DFT results

monoclinic PuVF₆ (C2/m) by r2SCAN+U => volume of the unit cell 283.4 Å³, number of formula units Z 2
orthorhombic ZrMoSi (Fmmm) by DFT-PBEsol => volume of the unit cell 385.3 Å³, number of formula units Z 8